Computed values

According to r²SCAN, NaLiMoO4 (Cmcm) has a number of 4d electrons per molybdenum atom in filled states of 3.4, a normalized first moment of the occupied Mo 4d projected density of states about the VBM of -3.37 eV, a number of 2p electrons per oxygen atom in filled states of 4.9 and a normalized first moment of the occupied O 2p projected density of states about the VBM of -1.61 eV.
According to r²SCAN, Mg2Pd5Au2 (C2/m) has an Im ε_inter at ħω = 0.5 eV of 89, an Im ε_inter at ħω = 0.75 eV of 50, an Im ε_inter at ħω = 1 eV of 32, an Im ε_inter at ħω = 1.25 eV of 26, an Im ε_inter at ħω = 1.5 eV of 24 and an Im ε_inter at ħω = 2 eV of 17.
According to an estimate of Ce³⁺'s light (r2SCAN+U ΔSCF and a learned potential's force constants), Ba2Ca3Si2N6 (P-1) has an estimated Ce³⁺ Stokes shift of 0.31 eV and an estimated FWHM of each of the two Ce³⁺ emission bands at 300 K of 232 meV.
According to r2SCAN+rVV10, Pa2VS6 (P21/c) has a highest magnetic moment on any atom of 1.86 μ_B, a magnetisation μ0M of 0.19 T and an energy advantage of parallel spin alignment over the best alternative arrangement of 8 meV per magnetic atom.
According to r²SCAN, CaPtAl2 (R3m) has an EFG tensor eigenvalue Vzz for Ca of -2.97 ×10²¹ V/m², a Ca-site field-gradient asymmetry parameter of 0.00, a Ca quadrupolar coupling magnitude of 2.93 MHz and a max. NQR freq. (Ca) of 0.628 MHz.
At the r2SCAN with HSE06 band edges level, C replacing O in BaAu2O4 (I41/a) (remark: further charges may be stable) shows a number of unpaired electrons per defect of charge 0 of 0.00, a number of unpaired electrons per defect of charge -1 of 1 and a number of unpaired electrons per defect of charge -2 of 0.00.
At the HSE level, the Mg(2p3/2) photoemission peak of Mg3ZnO4 (Cm) shows a core-electron binding energy (CEBE) measured from the VB top of 46.73 eV.
According to r2SCAN + SOC, CuGa2AsS2 (I-4m2) (remark: The undoped crystal's own electrons and holes change the coefficient by 10 μV/K or more up to 10¹⁹ per cm³ at 600 K and up to 10¹⁹ at 900 K, and the second set's often at heavier doping and lower temperature too. Those values, of which some even have their sign reversed, hang on the gap, and on giving electrons and holes the same relaxation time. r2SCAN usually makes a gap too narrow. HSE06 gives these bands a gap of 1.14 eV) has an undoped thermopower S at 300 K with relaxation time inversely proportional to the DOS of -640 uV/K, an undoped thermopower S at 600 K with relaxation time inversely proportional to the DOS of -305 uV/K and an undoped thermopower S at 900 K with relaxation time inversely proportional to the DOS of -197 uV/K.